Calculated properties

crystal  symmetry  theory  magnetic moment [μB per formula unit]
PaYNa2Se4  No. 10  r²SCAN+rVV10  0.00
CdCl2·H2O  No. 12  HSE06+D3  0.00
ArSe2  P21  r²SCAN+rVV10  0.00
In2AsSe  No. 123  DFT-r2SCAN  0.00